Calculated properties

r²SCAN predicts that YPd9Zn2 [P4/mmm] has an avg. Bader vol. (Y) of 13.0 Å^3, an avg. Bader vol. (Pd) of 16.6 Å^3 and an avg. Bader vol. (Zn) of 11.3 Å^3.

r2SCAN+rVV10 predicts that PCl5 [C2/m] has a stiffness coefficient c46 of 3.5 GPa.

r2SCAN+U gives BaCr(AsO4)2 [C2/m] (temperature: 600 K) an ω at 50% κ_ph accumulation of 105 cm⁻¹ and an ω at 90% κ_ph accumulation of 447 cm⁻¹.

r2SCAN+rVV10 gives GeSeS [Pmm2] an E above hull of 50 meV per atom, a cohesive energy (E_coh) of 3.58 eV atom⁻¹ and a ρ of 4.19 g/cm3. When GeSeS (α) is measured, the density is 4 g/cm³.

r2SCAN+D4 gives Sr3CuAg2As3 [R32] (pressurized to 4 GPa) a density of states within about 0.2 eV of the Fermi energy of 0.132 states/eV per atom.

r2SCAN+rVV10 gives a neutral C interstitial in LaScNi10 [Pmmm] (24-atom cell, from the pure elements) (remark: doubtful: it includes the strain energy of another functional's geometry) a formation energy of 1.23 eV.

G0W0 from PBEsol predicts that TiV3 [Cmmm] (start: PBEsol) has an electron lifetime at 2 eV (G0W0 on PBEsol) of 5.0 fs, an electron inelastic mean free path at 2 eV (G0W0 on top of PBEsol) of 1.5 nm, a τ_h at 2 eV (G₀W₀, PBEsol starting point) of 2.3 fs, an inelastic mean free path λ_h for holes at 2 eV from one-shot GW with a PBEsol starting point of 0.7 nm and an electron inelastic mean free path at 5 eV (G0W0 on top of PBEsol) of 0.6 nm.

r²SCAN predicts that Zr2ScRh3 [Immm] (in the unit cell of Zr2TiRh3) has a density of states within about 0.2 eV of the Fermi energy of 0.599 states/eV per atom.

r²SCAN gives Ta4NiPt [P4/mcc] an absorption cross section per particle volume (C_abs/V) for a small sphere immersed in water, 400 to 700 nm of 12 μm²/μm³ and an absorption cross section per particle volume (C_abs/V) for a small sphere immersed in water, 700 to 1350 nm of 4.0 μm²/μm³.

r2SCAN+U gives V8O15 [P-1] a stiffness coefficient c11 of 336 GPa, a stiffness coefficient c12 of 146 GPa, a stiffness coefficient c13 of 144 GPa, a stiffness coefficient c22 of 373 GPa, a stiffness coefficient c23 of 118 GPa and a stiffness coefficient c33 of 353 GPa.

HSE predicts that C5H12N2S [C2/c] has a calculated band gap of 4.23 eV.

r2SCAN+rVV10 gives ZnSb2 [I4122] a magnetic moment of 0.00 μ_B/atom.